Calculated properties

formula & symmetry & functional & E(first peak) − E(first inflection) [eV] \\
\hline
CuV2O6 & P-1 & r2SCAN & 0.4 \\